Computed values

compound  symmetry  theory  result
C2 Ce1 Nb1  #62  r2SCAN  cell volume V 230.6 Å³; number of atoms in the cell 16
SmCo2Ge2  I4/mmm  r2SCAN  cell volume V 162.7 Å³; number of atoms in the cell 10
Cr1 H4 O6 Ta1  #1  r2SCAN  cell volume V 108.4 Å³; number of formula units Z 1; volume per atom 9.030 Å³
SnSiGe2  I-42d  PBE  cell volume V 408.9 Å³; number of formula units Z 4; volume per atom 25.56 Å³